Computed values

| Compound | Symmetry | Method | Result |
|---|---|---|---|
| orthorhombic CaLu2S4 | Pnma, No. 62 | r2SCAN | effective mass of holes in the c direction 0.35 m₀; hole mass along the a-axis 1.4 m₀; m*h,b 2.6 m₀ |
| orthorhombic Tl2PdBrCl3 | Amm2, No. 38 | r²SCAN+rVV10 | modulus of rigidity 9.2 GPa; elastic modulus (E) 23.8 GPa; Poisson's ratio ν 0.29; density 5.47 g/cm³; bulk modulus of elasticity 19.1 GPa; A^U 0.35 |